Task: estimate the DFT (r2SCAN) result for Ca$_{2}$Nd$_{2}$Sb$_{2}$O in I4/mmm.
Answer: unit cell volume 386.1 Å³ and number of formula units Z 2

Q: What does DFT (r2SCAN) give for Y$_{23}$CuAl$_{8}$O$_{48}$ in P1?
A: The unit cell volume is 1038 Å³, the number of formula units Z is 1 and the volume per atom is 12.98 Å³.

Q: What does r²SCAN+rVV10 give for AlTiNS2 in P3m1?
A: The unit cell volume (80 atoms) is 1226 Å³.

Q: What does DFT (r2SCAN) give for Ag$_{2}$In$_{2}$STe$_{2}$Se in C2?
A: The cell volume V is 478.7 Å³ and the number of formula units Z is 2.

Task: estimate the DFT (r2SCAN) result for VTaGe$_{4}$ in Pmc2$_{1}$.
Answer: unit cell volume (Z = 2) 192.3 Å³

Q: What does DFT (PBEsol) give for NaBiSe2 in R-3m?
A: The unit cell volume (hexagonal axes, Z = 3) is 316.9 Å³.

Q: What does MACE-MPA-0 (machine-learned potential) give for In3As2Sb in Imm2?
A: The volume of the conventional unit cell (12 atoms) is 381.2 Å³.

Task: estimate the MACE-MPA-0 (machine-learned potential) result for Al$_{4}$B$_{4}$P$_{5}$As$_{3}$ in P3m1.
Answer: cell volume (16 atoms) 270.8 Å³ and volume per atom 16.93 Å³

Task: estimate the DFT (PBE) result for Tm$_{2}$NiAu$_{4}$In$_{4}$ in P4/mmm.
Answer: unit cell volume 241.6 Å³ and number of formula units Z 1

Q: What does DFT (r2SCAN) give for Cs$_{3}$As$_{7}$ in P1?
A: The unit cell volume (10 atoms) is 401.8 Å³ and the volume per atom is 40.18 Å³.

Q: What does DFT (r2SCAN) give for LaCoGa5 in P4/mmm?
A: The unit-cell volume is 129.4 Å³ and the number of formula units Z is 1.

Q: What does MACE-MPA-0+D3(BJ) (machine-learned potential) give for Ag2Zn2TeO6 in C2/m?
A: The volume of the conventional unit cell (Z = 2) is 312.5 Å³.

Q: What does DFT (r2SCAN) give for Mn$_{2}$Fe$_{3}$Al$_{3}$ in C2/m?
A: The unit cell volume (Z = 2) is 205.0 Å³.

Q: What does r²SCAN+rVV10 give for RaCN2 in R-3m?
A: The unit cell volume (hexagonal axes, Z = 3) is 261.6 Å³.

Task: estimate the r²SCAN+D3(BJ)-ATM result for YAg$_{2}$GaS$_{4}$ in I$\bar{4}$.
Answer: unit cell volume (16 atoms) 380.6 Å³

Task: estimate the DFT (PBEsol) result for Y$_{2}$Al$_{3}$S$_{6}$ in C2.
Answer: unit-cell volume 435.2 Å³, number of formula units Z 2 and volume per atom 19.78 Å³

Task: estimate the r²SCAN+rVV10 result for ScH$_{2}$Cl in R$\bar{3}$m.
Answer: volume of the unit cell (hexagonal axes, 24 atoms) 286.1 Å³

Q: What does DFT (r2SCAN) give for Ga$_{2}$AlPAs$_{2}$ in P3m1?
A: The unit-cell volume is 131.8 Å³ and the number of atoms in the cell is 6.

Q: What does revTPSS give for RbBrF$_{2}$ in P6$_{3}$/mmc?
A: The volume of the unit cell (Z = 2) is 225.2 Å³ and the volume per atom is 28.15 Å³.

Task: estimate the SevenNet-l3i5 (machine-learned potential) result for alpha-Li$_{2}$O.
Answer: volume of the conventional unit cell (Z = 4) 100.7 Å³ and volume per atom 8.395 Å³

Task: estimate the SevenNet-0+D3(BJ) (machine-learned potential) result for KO$_{4}$Cl in F$\bar{4}$3m.
Answer: unit cell volume 419.7 Å³, number of formula units Z 4 and volume per atom 17.49 Å³

Task: estimate the MACE-MPA-0 (machine-learned potential) result for ilmenite AgSbO$_{3}$ in R$\bar{3}$.
Answer: conventional cell volume (hexagonal axes, Z = 6) 429.4 Å³

Q: What does r²SCAN+D3(BJ) give for Ca$_{4}$AuSnN$_{2}$ in Amm2?
A: The cell volume V (Z = 2) is 328.1 Å³.

Task: estimate the PET-MAD-S 1.6 (machine-learned potential) result for HfZrTiN$_{3}$ in P3m1.
Answer: unit cell volume (6 atoms) 66.85 Å³